Zr$_{3}$SiN (Cmcm, orthorhombic) was studied in DFT-r2SCAN, where its cell volume equals 332.2 Å³ and its number of formula units Z equals 4.